* CuGaAl2S5 (C2, No. 5): r²SCAN magnetic moment 0.00 μB/formula unit
* Mn3FeB4 (Pm, No. 6): r²SCAN magnetic moment 8.24 μB/formula unit
* Co3Zn (P4/mmm, No. 123): SCAN+rVV10 magnetic moment 5.11 μB/formula unit
* Fe2AsBr (R3m): PBEsol (remark: not the ground state) magnetic moment 4.14 μB/formula unit
* ScGeTe (I4/mmm, No. 139): r²SCAN+rVV10 magnetic moment 0.00 μB/formula unit
* TiPd4Zn3 (P2_1/m, No. 11): r²SCAN magnetic moment 0.00 μB/formula unit
* Eu2Pa2O7 (Fd-3m, No. 227): r²SCAN (remark: the magnetic order is undecided) magnetic moment 13.00 μB/formula unit
* CrFeI4 (Cm, No. 8): rev-vdW-DF2 (remark: another spin order may be lower) magnetic moment 7.81 μB/formula unit
* Mn2CoPt4 (P2/m, No. 10): r²SCAN magnetic moment 0.00 μB/formula unit
* LiAgMnTe2 (Fdd2, No. 43): r²SCANh magnetic moment 0.00 μB/formula unit
* LaMnZn2 (P4/mmm, No. 123): r²SCAN (remark: another spin order may be lower) magnetic moment 3.69 μB/formula unit
* Co3NiCu3Hg (P-6m2, No. 187): LDA (VWN) (remark: another spin order may be lower) magnetic moment 4.82 μB/formula unit
* cubic NaTaO3: r²SCAN magnetic moment 0.00 μB/formula unit
* SnAs2 (Pa-3, No. 205): r²SCAN+rVV10 magnetic moment 0.00 μB/formula unit
* Ag3Zn2SbO6 (R-3c): r²SCAN magnetic moment 0.00 μB/formula unit
* Zr7SnO16 (P-1): r²SCAN magnetic moment 0.00 μB/formula unit
* V4Al (I4/m): r²SCAN magnetic moment 0.00 μB/formula unit
* Na2SiAs2 (Ibam, No. 72): r²SCAN+rVV10 magnetic moment 0.00 μB/formula unit
* GeSi3 (R-3m, No. 166): HSE06 magnetic moment 0.00 μB/formula unit
* Li2HfN2 (P-3m1): PBEsol magnetic moment 0.00 μB/formula unit
* TiMn2B4 (Immm): r²SCAN magnetic moment 4.60 μB/formula unit
* La5Te4I (R-3m, No. 166): r²SCAN+rVV10 magnetic moment 0.00 μB/formula unit
* Ni3Ag4 (I4/mmm, No. 139): LDA (remark: another spin order may be lower) magnetic moment 0.96 μB/formula unit
* Ca3CoMn6O16 (Cm, No. 8): r²SCAN magnetic moment 0.00 μB/formula unit
* FeAg (P4/mmm, No. 123): PBE magnetic moment 2.86 μB/formula unit
* Magnéli phase V5O9: r²SCAN+rVV10 magnetic moment 7.0 μB/formula unit
* Cu5Sn2Te7 (C2, No. 5): PBE magnetic moment 0.00 μB/formula unit
* AcSbTe2 (Amm2, No. 38): rev-vdW-DF2 magnetic moment 0.00 μB/formula unit
* ilmenite AgSbO3 (R-3): r²SCAN magnetic moment 0.00 μB/formula unit
* Ba2RhZnSe6 (Fm-3m, No. 225): HSE06 (remark: another spin order may be lower) magnetic moment 2.97 μB/formula unit
* SrBi2O6 (P-31m): r²SCAN+rVV10 magnetic moment 0.00 μB/formula unit
* RhTe6Cl3 (R-3c): r²SCAN+D4 magnetic moment 0.00 μB/formula unit